Within r2SCAN, Li2Ta3N5 in C2/m, no. 12 is found to have a reflectance dip wavelength of 460 nm and a reflectance at the dip of 23 %.

Within r2SCAN, a wurtzite-derived Zn3MoN4(110) slab (terminated by Zn over N and Zn) is found to have an outward shift δz of outer Zn atoms with respect to mid-slab of -0.29 Å.

La3Si5 in P-62c, no. 190 was studied in r2SCAN, where its formation energy per atom equals -0.75 eV/atom.

Bi2SnF8 in C2/m, no. 12 was studied in r²SCAN shifted to the HSE06 gap + spin-orbit coupling, where its refractive index n for 589 nm light polarised at 27° to the c axis equals 1.92, its refractive index along the b axis at 589 nm equals 1.95 and its refractive index at 589 nm for light polarized at 14° to a equals 1.95.

the BaNb7O9(001) [P4/mmm]/NbBO4(110) [I4_1/amd] interface was studied in r²SCAN+rVV10, where its minimum interfacial distance equals 2.03 Å and its interface dipole equals -2.55 eV.

Within PBEsol+D3(BJ), Cu2HPS4 in P1, no. 1 is found to have an electron effective mass of 0.48 m_e.

a MoRu4Al3(100) slab in I4/mmm, no. 139 (10.6 Å film) was studied in HISS, where its work function equals 4.84 eV.

Mg4GeSi in P4/mmm (at 600 K) was studied in r2SCAN, where its lattice thermal conductivity equals 3.8 W/m·K, its phonon thermal conductivity of the isotopically pure crystal equals 3.9 W/m·K, its phonon thermal conductivity for a grain size of 100 nm equals 3.1 W/m·K, its thermal diffusivity of the lattice equals 2.0 mm²/s, its volumetric specific heat at constant volume equals 1.89 MJ/(m³ K) and its C_v-weighted anharmonic phonon linewidth as % of frequency equals 2.9.

Ag4Mg2F9 in C2/c, no. 15 was studied in HSE06, where its max. abs. magnetic moment per Ag atom (within atomic spheres) equals 0.23 μB.

Within r²SCAN+rVV10 shifted to the HSE06 gap, C12H12N2 in P-1, no. 2 is found to have a refractive index at 589 nm nearly normal to the ac plane of 1.66, a refractive index at 589 nm for light polarized at 30° to a of 1.81 and a refractive index n for 589 nm light polarised at 30° to the c axis of 2.04.

a Cu2CdGeTe2S2(100) slab in C2, no. 5 was studied in r2SCAN (remark: may be polar), where its surface energy per unit area equals 0.77 J/m^2.

Within r²SCAN shifted to the HSE06 gap, RhPTe in P21/c is found to have a computed onset–gap separation (E_onset − E_gap) of 0.55 eV, an E_onset (direct absorption, α = 10/μm) of 1.52 eV, an optical absorption coefficient for vertical transitions at a wavelength of 589 nm of 37 per μm and a theoretical maximum power conversion efficiency of a 0.5 μm thick solar cell from direct absorption of 10.4 %.

Within r²SCAN+rVV10, TlTaOBr4 in C2 is found to have a density-of-states mass m_d* for holes of 0.85 m_e, an effective density of states at the valence band edge at room temperature of 1.9e+19 cm⁻³ and a VB1–VB2 splitting of 0.59 eV.

MgV4O4(PO4)4 in P-1, no. 2 was studied in r²SCAN+U shifted to the HSE06 gap, where its computed onset–gap separation (E_onset − E_gap) equals 0.02 eV, its E_onset (direct absorption, α = 10/μm) equals 1.77 eV and its theoretical maximum power conversion efficiency of a 0.5 μm thick solar cell from direct absorption equals 26.7 %.

In experiments on Cu2HgGeS4 (high-temperature orthorhombic, Pmn21), the band gap is 1.6 eV. Within r2SCAN, stannite Cu2HgGeS4 in I-42m, no. 121 is found to have a computed smallest direct gap of 0.31 eV and a computed E_gap with SO coupling of 0.28 eV.

Within PET-OMAD-S (machine-learned potential), Zr3B4 in Immm, no. 71 (on the lattice of Nb3B4) is found to have a frequency of the lowest Γ-point optical mode (negative values denote imaginary frequencies) of 201.2 cm^-1.